YTiFe10 (Pmmm)
functional: r2SCAN
⟨V$_{Bader}$⟩(Y): 14.7 Å^3
⟨V$_{Bader}$⟩(Ti): 12.0 Å^3
⟨V$_{Bader}$⟩(Fe): 14.3 Å^3